UNSe [P4/nmm, #129]
functional: DFT-r2SCAN
unit cell volume (6 atoms): 104.3 Å³

BiAlTe3 [P21/m]
functional: DFT-HSE06
cell volume (10 atoms): 379.8 Å³